Task: estimate the DFT (PBEsol) result for Co4Si (I4/m, tetragonal) (FM spin arrangement).
Answer: near-Fermi-level density of states (DOS, window half-width ≈ 0.4 eV) 1.316 states/eV per atom, spin polarization ratio near the Fermi energy -31.47 % and maximum atom-resolved spin moment 1.040 μ_B

Task: estimate the r2SCAN+U result for the (10-13) facet of CrErTeO6 (P-31c, trigonal) (remark: may be polar).
Answer: surface energy σ 1.40 J/m²

Q: What does DFT (r2SCAN) give for Ag2PtLa8 (C2/m, monoclinic)?
A: The elastic constant C44 is 20.9 GPa, the elastic constant C55 is 13.4 GPa, the elastic constant C66 is 16.1 GPa, the elastic constant C15 is 0.4 GPa, the elastic constant C25 is 2.3 GPa and the elastic constant C35 is -6.1 GPa.

Q: What does rVV10 give for C4H6N2S2Pb (Pmmn, orthorhombic)?
A: The mean atomic volume is 14.2 Å³ per atom.